Computed values

Within r2SCAN, La3InO3 (C2/m) is found to have an abs. cross section per particle volume (small sphere in water, 400–700 nm) of 23 μm²/μm³ and an abs. cross section per particle volume (small sphere in water, 700–1350 nm) of 8.4 μm²/μm³.

Within r2SCAN+rVV10, Sr3Zn2Bi4 (C2/m) is found to have an abs. cross section per particle volume (small sphere in water, 400–700 nm) of 8.5 μm²/μm³ and an abs. cross section per particle volume (small sphere in water, 700–1350 nm) of 2.7 μm²/μm³.